Computed values

r²SCAN with HSE06 band edges predicts that a H_i center in Ge7Si9 (No. 6) has a ZPL energy for hole capture by the 0 charge state of 0.70 eV, a relaxation energy for hole capture in charge state 0 of 0.05 eV, an Eem (radiative h⁺ capture, initial charge 0) of 0.66 eV and a photoluminescence linewidth at 300 K for recombination of a valence-band hole with the defect in charge state 0 of 0.12 eV.
r²SCAN+rVV10 with HSE06 band edges predicts that Hf vacancy in KAgHfTe2Se (P21/m) (remark: further charges may be stable) has a zero-phonon line for electron capture in charge state -2 of 0.40 eV, a Franck–Condon shift for electron capture at charge -2 of 0.15 eV, a free-to-bound emission peak (radiative electron capture, initial q = -2) of 0.25 eV and a free-to-bound emission linewidth at 300 K (electron capture in charge state -2) of 0.21 eV.
r²SCAN+rVV10 with HSE06 band edges gives a V_Se center in gallium(II) selenide (No. 12) (lattice site 4i, frac. coords [0.34, 0, 0.94]) (remark: further charges may be stable) a ZPL energy for hole capture by the -1 charge state of 1.50 eV, a relaxation energy for hole capture in charge state -1 of 0.41 eV, a mean phonon energy of the q → q + 1 hole-capture transition with q = -1 of 18 meV, a lower-bound estimate of the Huang–Rhys parameter S for hole trapping in charge state -1 of 23.1, a classical barrier ΔEb for non-radiative hole capture in the -1 charge state of 0.73 eV and an Eem (radiative h⁺ capture, initial charge -1) of 1.09 eV.
HSE06 predicts that N on Se's site in alpha-GeSe (Pnma) has a zero-phonon line for electron capture in charge state 0 of 1.17 eV, a Franck–Condon shift for electron capture at charge 0 of 0.35 eV, a mean phonon energy ħω for electron capture at q = 0 of 36 meV, a lower-bound estimate of the Huang–Rhys parameter S for electron trapping in charge state 0 of 9.7, a classical barrier for nonradiative electron capture in the 0 charge state of 0.49 eV and a free-to-bound emission peak (radiative electron capture, initial q = 0) of 0.82 eV.
r²SCAN+rVV10 with HSE06 band edges gives a Cr_Ca center in Sr2CaP2 (No. 72) a ZPL energy for hole capture by the -1 charge state of 1.15 eV, a relaxation energy for hole capture in charge state -1 of 0.37 eV, a mean phonon energy of the q → q + 1 hole-capture transition with q = -1 of 25 meV, a lower-bound estimate of the Huang–Rhys parameter S for hole trapping in charge state -1 of 14.8, a classical barrier ΔEb for non-radiative hole capture in the -1 charge state of 0.42 eV and an Eem (radiative h⁺ capture, initial charge -1) of 0.78 eV.
r²SCAN with HSE06 band edges gives a V_Mo center in scheelite-type strontium molybdate(VI) (No. 88) a ZPL energy for hole capture by the -1 charge state of 3.09 eV, a relaxation energy for hole capture in charge state -1 of 1.74 eV, an Eem (radiative h⁺ capture, initial charge -1) of 1.36 eV and a photoluminescence linewidth at 300 K for recombination of a valence-band hole with the defect in charge state -1 of 0.75 eV.
r²SCAN+rVV10 with HSE06 band edges predicts that Tb on Cu's site in Cu2SiTe3 (Cc) (site 4a at 0 0.09 0) (remark: further charges may be stable) has a zero-phonon line for electron capture in charge state +2 of 0.56 eV, a Franck–Condon shift for electron capture at charge +2 of 0.29 eV, a mean phonon energy ħω for electron capture at q = +2 of 15 meV, a lower-bound estimate of the Huang–Rhys parameter S for electron trapping in charge state +2 of 19.5 and a classical barrier for nonradiative electron capture in the +2 charge state of 0.06 eV.
r²SCAN with HSE06 band edges predicts that In vacancy in Y3InO6 (R-3) (site 3b at 0 0 0.5) has a zero-phonon line for electron capture in charge state -2 of 3.25 eV, a Franck–Condon shift for electron capture at charge -2 of 1.13 eV, a mean phonon energy ħω for electron capture at q = -2 of 48 meV, a lower-bound estimate of the Huang–Rhys parameter S for electron trapping in charge state -2 of 23.4, a classical barrier for nonradiative electron capture in the -2 charge state of 0.99 eV and a free-to-bound emission peak (radiative electron capture, initial q = -2) of 2.12 eV.